hexagonal Ca3Rh(CN)3 (P63/m) / HSE06+SOC / intrinsic σ/τ at 900 K 0.0053 ×10¹⁸ per Ω m s